Task: estimate the r²SCAN+SOC result for LiCd2CrF8 [Cmmm].
Answer: orbital moment μ_L of Cr for b-axis magnetisation -0.028 Bohr magnetons and chromium orbital moment m_orb for S ∥ a -0.027 Bohr magnetons

Task: estimate the r²SCAN+SOC result for NiAuSe4 [P2/m, No. 10].
Answer: orbital moment μ_L of Ni for b-axis magnetisation 0.051 Bohr magnetons and orbital moment μ_L of Au for b-axis magnetisation -0.002 Bohr magnetons

Task: estimate the r²SCAN+SOC result for Ni2RhGa [P4/mmm, No. 123].
Answer: orbital moment of Ni for c-axis magnetisation 0.034 Bohr magnetons, orbital moment of Rh for c-axis magnetisation 0.019 Bohr magnetons and nickel orbital moment m_orb for S ∥ a 0.037 Bohr magnetons

Task: estimate the r²SCAN+SOC result for Co2Pd6Cu [P-6m2, No. 187].
Answer: orbital moment of Co for c-axis magnetisation 0.103 Bohr magnetons and cobalt orbital moment m_orb for S ∥ a 0.069 Bohr magnetons

Q: What does r²SCAN+SOC give for Nb2Fe3Ru [R-3m, No. 166]?
A: The orbital moment of Nb for c-axis magnetisation is -0.001 Bohr magnetons, the orbital moment of Fe for c-axis magnetisation is 0.047 Bohr magnetons, the niobium orbital moment m_orb for S ∥ a is -0.003 Bohr magnetons and the iron orbital moment m_orb for S ∥ a is 0.053 Bohr magnetons.

Q: What does r²SCAN+SOC give for Fe2CoNi5 [Pbam, No. 55]?
A: The cobalt orbital moment m_orb for S ∥ a is 0.059 Bohr magnetons.

Q: What does r²SCAN+SOC give for TiCoRuSn [F-43m, No. 216]?
A: The orbital moment of Co for c-axis magnetisation is 0.044 Bohr magnetons and the cobalt orbital moment m_orb for S ∥ a is 0.043 Bohr magnetons.

Q: What does r²SCAN+SOC give for CrHfVO6 [P42nm, No. 102]?
A: The orbital moment of Cr for c-axis magnetisation is -0.028 Bohr magnetons, the orbital moment of V for c-axis magnetisation is -0.005 Bohr magnetons, the chromium orbital moment m_orb for S ∥ a is -0.027 Bohr magnetons and the vanadium orbital moment m_orb for S ∥ a is -0.005 Bohr magnetons.

Task: estimate the r²SCAN+SOC result for MnCoNi2 [P4/mmm, No. 123].
Answer: orbital moment of Co for c-axis magnetisation 0.067 Bohr magnetons, orbital moment of Ni for c-axis magnetisation 0.035 Bohr magnetons, cobalt orbital moment m_orb for S ∥ a 0.065 Bohr magnetons and nickel orbital moment m_orb for S ∥ a 0.037 Bohr magnetons

Task: estimate the r²SCAN+SOC result for LiAlVF6 [P-31c, No. 163].
Answer: orbital moment of V for c-axis magnetisation -0.027 Bohr magnetons and orbital magnetic moment of vanadium with spins along [1 −1 0] -0.025 Bohr magnetons

Q: What does r²SCAN+SOC give for Sc2Co3Zn [P63/mmc, No. 194]?
A: The orbital moment of Sc for c-axis magnetisation is -0.004 Bohr magnetons, the orbital moment of Co for c-axis magnetisation is 0.066 Bohr magnetons and the cobalt orbital moment m_orb for S ∥ a is 0.065 Bohr magnetons.

Task: estimate the r²SCAN+SOC result for V6AuSb [Pm-3].
Answer: orbital magnetic moment of vanadium with spins along [111] -0.014 Bohr magnetons and orbital magnetic moment of vanadium with spins along [2 −1 −1] -0.018 Bohr magnetons

Q: What does r²SCAN+SOC give for NbFe6P4 [P-6m2]?
A: The niobium orbital moment m_orb for S ∥ a is -0.002 Bohr magnetons.

Q: What does r²SCAN+SOC give for CsRuCl6 [R-3m]?
A: The orbital moment of Cl for c-axis magnetisation is 0.006 Bohr magnetons.

Q: What does r²SCAN+SOC give for K2BeVSe4 [Fddd, No. 70]?
A: The vanadium orbital moment m_orb for S ∥ a is -0.030 Bohr magnetons, the selenium orbital moment m_orb for S ∥ a is 0.002 Bohr magnetons and the orbital moment of V for c-axis magnetisation is -0.015 Bohr magnetons.

Q: What does r²SCAN+SOC give for Mn2Fe2NiIrAl2 [P-4m2]?
A: The orbital moment μ_L of Ni for b-axis magnetisation is 0.024 Bohr magnetons, the orbital moment μ_L of Ir for b-axis magnetisation is 0.012 Bohr magnetons and the nickel orbital moment m_orb for S ∥ a is 0.026 Bohr magnetons.

Task: estimate the r²SCAN+SOC result for FeCoGe4 [I4/mcm].
Answer: orbital moment of Fe for c-axis magnetisation 0.078 Bohr magnetons

Task: estimate the r²SCAN+SOC result for HfFeCoSn [F-43m, No. 216].
Answer: orbital moment of Fe for c-axis magnetisation 0.042 Bohr magnetons, orbital moment of Co for c-axis magnetisation 0.067 Bohr magnetons and cobalt orbital moment m_orb for S ∥ a 0.063 Bohr magnetons

Q: What does r²SCAN+SOC give for BaCoNiGe2 [I-4m2]?
A: The orbital magnetic moment of cobalt with spins along [110] is 0.071 Bohr magnetons and the orbital magnetic moment of cobalt with spins along [1 −1 0] is 0.070 Bohr magnetons.

Q: What does r²SCAN+SOC give for CuMnRhSe4 [Imma, No. 74]?
A: The copper orbital moment m_orb for S ∥ a is 0.000 Bohr magnetons, the rhodium orbital moment m_orb for S ∥ a is 0.011 Bohr magnetons, the orbital moment of Cu for c-axis magnetisation is 0.004 Bohr magnetons and the orbital moment of Rh for c-axis magnetisation is 0.006 Bohr magnetons.

Task: estimate the r²SCAN+SOC result for Ru2PdPt3 [P4/mmm, No. 123].
Answer: orbital moment of Pd for c-axis magnetisation 0.028 Bohr magnetons and palladium orbital moment m_orb for S ∥ a 0.012 Bohr magnetons

Task: estimate the r²SCAN+SOC result for Hf5Fe4Co [P4/mmm, No. 123].
Answer: orbital moment μ_L of Co for b-axis magnetisation 0.064 Bohr magnetons and cobalt orbital moment m_orb for S ∥ a 0.058 Bohr magnetons

Task: estimate the r²SCAN+SOC result for Zr2FeRh [Fm-3m, No. 225].
Answer: zirconium orbital moment m_orb for S ∥ a -0.011 Bohr magnetons, iron orbital moment m_orb for S ∥ a 0.022 Bohr magnetons and rhodium orbital moment m_orb for S ∥ a 0.022 Bohr magnetons

Task: estimate the r²SCAN+SOC result for BiCu3O2(SeO3)2I [Pmmn, No. 59].
Answer: orbital moment of I for c-axis magnetisation 0.011 Bohr magnetons and orbital moment μ_L of I for b-axis magnetisation 0.009 Bohr magnetons